DFT results

Ta4VW (Pmma) by PET-OMat-S (machine-learned potential) -> cell volume 205.7 Å³, number of formula units Z 2, volume per atom 17.14 Å³
K2NiO2 (Immm) by r2SCAN+U -> cell volume V (Z = 2) 145.9 Å³, volume per atom 14.59 Å³
GeSi9C4 (Cm) by PBEsol -> cell volume 392.8 Å³, number of atoms in the cell 28
SnC4Si7 (Cm) by PBEsol -> unit cell volume 325.0 Å³, number of formula units Z 2
Zn2P2S6 (C2/m) by r2SCAN+rVV10 -> volume of the conventional unit cell (20 atoms) 395.8 Å³
Ba5In4Te4S7 (Imm2) by r2SCAN+rVV10 -> unit-cell volume 1263 Å³, number of atoms in the cell 40
Cs2K3CuBi2 (R3m) by PBEsol -> conventional cell volume (hexagonal axes) 943.8 Å³, number of atoms in the cell 24
GaAlAs2 (P3m1) by PBEsol -> unit cell volume 183.9 Å³, number of formula units Z 2
HoFeSi3 (I4mm) by r²SCAN -> unit cell volume 154.7 Å³, number of atoms in the cell 10, volume per atom 15.47 Å³
Ba2YAlSe5 (Cmc21) by r2SCAN+rVV10 -> unit cell volume (Z = 4) 1047 Å³, volume per atom 29.08 Å³
BaSrHf2O6 (Amm2) by PBEsol -> unit cell volume 277.7 Å³, number of formula units Z 2, volume per atom 13.88 Å³
Mg2CrSO8 (Amm2) by r²SCAN -> unit cell volume 275.9 Å³, number of formula units Z 2, volume per atom 11.50 Å³
VW (P4/nmm) by r²SCAN -> volume of the conventional unit cell (4 atoms) 58.14 Å³
Nb3S4 (P6_3/m) by r2SCAN+rVV10 -> conventional cell volume (14 atoms) 269.6 Å³
ScInY2N4 (C2/m) by PBEsol -> unit cell volume 208.9 Å³, number of atoms in the cell 16
Rb2MnCl5Br (I4mm) by SevenNet-l3i5 (machine-learned potential) -> unit cell volume 534.9 Å³, number of formula units Z 2
Sn7Si (I-42m) by PBEsol -> unit cell volume 408.5 Å³, number of formula units Z 2
LaNiGe (I4_1md) by r²SCAN -> unit-cell volume (Z = 4) 253.4 Å³
Ti2PtIn (P4/mmm) by PBEsol -> conventional cell volume (4 atoms) 66.09 Å³
Cu3Mo2O8(OH)2 (P-1) by r²SCAN -> cell volume 207.2 Å³, number of atoms in the cell 17
delafossite AgScO2 (R-3m) by HSE06 -> conventional cell volume (hexagonal axes) 166.2 Å³, number of atoms in the cell 12
InGaAl2Sb3As (Cm) by r²SCAN -> volume of the conventional unit cell 375.3 Å³, number of formula units Z 2, volume per atom 23.46 Å³
B2 YRh (Pm-3m) by PBEsol -> cell volume 38.67 Å³, number of atoms in the cell 2
CrZn3 (I4/mmm) by r²SCAN -> unit cell volume (Z = 4) 227.8 Å³